orthorhombic BaO3Ti by PET-OMat-S (machine-learned potential) → volume of the conventional unit cell 135.9 Å³, number of atoms in the cell 10
TaTiW (No. 74) by r²SCAN → volume of the conventional unit cell (Z = 4) 203.8 Å³
STeZn2 (No. 29) by r2SCAN+rVV10 → volume of the conventional unit cell 748.2 Å³, number of atoms in the cell 32
CrPt6Tl (No. 123) by PBEsol → volume of the conventional unit cell (Z = 1) 123.3 Å³, volume per atom 15.41 Å³